Boltzmann equation in PET-MAD (on a structure that the potential relaxed and DFT didn't) run on RbLuO2 (P63/mmc), temperature: 300 finished: free path beyond which half of the heat is carried at 300 K by the Boltzmann equation in a learned potential = 23.6 nm
Boltzmann equation in PET-MAD (on a structure that the potential relaxed and DFT didn't) run on HgK₄P₂ (R3̄m), temperature: 300 finished: free path beyond which half of the heat is carried at 300 K by the Boltzmann equation in a learned potential = 20.3 nm
Boltzmann equation in PET-OMat (on a structure that the potential relaxed and DFT didn't) run on PtBaB₂O₆ (R3̄), temperature: 300 finished: free path beyond which half of the heat is carried at 300 K by the Boltzmann equation in a learned potential = 50.0 nm